Computed values

[r2SCAN with HSE06 band edges] monoclinic La2Ti2O7, La_i center (remark: further charges may be stable): unpaired electron count at charge +3 = 0.00, unpaired electron count at charge +2 = 1
[r2SCAN with HSE06 band edges] Al4 Ba3 O9 [P-1], K_Ba center, crystallographic site 2i, (x, y, z) = (0.3, 0.22, 0.46) (remark: further charges may be stable): unpaired electron count at charge 0 = 1, unpaired electron count at charge -1 = 0.00
[r2SCAN with HSE06 band edges] A-type Y2O3 [P-3m1], La_Y center: unpaired electron count at charge +1 = 1, unpaired electron count at charge 0 = 0.00, unpaired electron count at charge -1 = 1, unpaired electron count at charge -2 = 0.00
[r2SCAN+rVV10 with HSE06 band edges] Cs2 H12 N6 Sn1 [P-3], V_N center: unpaired electron count at charge +1 = 0.00, unpaired electron count at charge 0 = 1, unpaired electron count at charge -1 = 0.00
[r2SCAN with HSE06 band edges] Ca4 O9 Ta2 [P21/c], Ca_i center (remark: further charges may be stable): unpaired electron count at charge +2 = 0.00, unpaired electron count at charge +1 = 1
[r2SCAN with HSE06 band edges] H-type La2Si2O7 [P-1], C_O center, crystallographic site 2i, (x, y, z) = (0.3, 0.9, 0.98) (remark: further charges may be stable): unpaired electron count at charge +4 = 0.00, unpaired electron count at charge +3 = 1, unpaired electron count at charge +1 = 1, unpaired electron count at charge 0 = 0.00, unpaired electron count at charge -1 = 1, unpaired electron count at charge -2 = 0.00
[r2SCAN with HSE06 band edges] B4 ZnO, Na_Zn center (remark: further charges may be stable): unpaired electron count at charge 0 = 1, unpaired electron count at charge -1 = 0.00
[r2SCAN with HSE06 band edges] Al2 B2 Ba1 O7 [R32], Be_B center (remark: further charges may be stable): unpaired electron count at charge 0 = 1, unpaired electron count at charge -1 = 0.00